Experimentally, Al (fcc, Fm-3m) has a mean surface energy of 1.1 J/m². Within BLYP, a hcp aluminum(10-11) slab (slab thickness = 15.3 Å) (remark: doubtful: it includes the strain energy of another functional's geometry) is found to have a surface energy γ of 0.28 J m⁻².

Within DFT-r2SCAN, a Ru4SbZr3(01-12) slab (R-3m, rhombohedral) (outermost layer half a layer of Zr, subsurface 2 Ru) is found to have a surface energy γ of 1.92 J m⁻².

Within DFT-r2SCAN, a La5O18Sc3Ti3(001) slab (P-1, triclinic) is found to have a surface energy γ of 1.28 J m⁻².

Within DFT-r2SCAN, a BaN2V(021) slab (Cmce, orthorhombic) (outermost layer VN2, subsurface BaV) is found to have a surface energy γ of 1.09 J m⁻².

Within GAM, a Ba2Cu4Zn5(001) slab (C2/m, monoclinic) (slab thickness = 6.2 Å) (remark: doubtful: it includes the strain energy of another functional's geometry) is found to have a surface energy γ of 0.52 J m⁻².

a nitrogen trifluoride(100) slab (I-43m, cubic) was studied in r²SCAN+rVV10, where its surface energy γ equals 0.07 J m⁻².

The (10-11) surface of Cd5Te4Se (P3m1) was studied in r²SCAN+rVV10 (remark: perhaps lowered by a distortion), where its surface energy γ equals 0.40 J m⁻².

a La3LiO12Sb2SrZn(100) slab (Pc, monoclinic) was studied in DFT-r2SCAN, where its surface energy γ equals 1.17 J m⁻².

an InLi2Pd(111) slab (F-43m, cubic) was studied in r²SCAN+rVV10, where its surface energy γ equals 0.91 J m⁻².

an Au2CaIn(10-10) slab (P63/mmc, hexagonal) (slab thickness = 12.2 Å) was studied in SevenNet-l3i5 (machine-learned potential), where its surface energy γ equals 0.69 J m⁻².

an AlCo4Fe(11-20) slab (P3m1, trigonal) was studied in DFT-r2SCAN, where its surface energy γ equals 2.36 J m⁻².

a Fe3Ir2(110) slab (C2/m, monoclinic) was studied in DFT-r2SCAN, where its surface energy γ equals 2.57 J m⁻².